First-principles data

TPSS gives Cr3Si-type Nb3Si a density of states within about 0.2 eV of the Fermi level of 1.372 states/eV per atom.
HSE06+D3 gives a nanosheet of SiSbTe3 [R-3] (2 layers) a cleavage energy of 0.21 J/m².
SevenNet-0 (machine-learned potential) gives titanium zinc silicide (Ti3Zn2Si) [P4/mmm] a bulk modulus of 102 GPa.
HISS gives a (100)-oriented slab of gadolinium vanadium oxide (GdVO4) (about 7 Å thick, with Se for the outermost O) an ionization potential of 6.34 eV.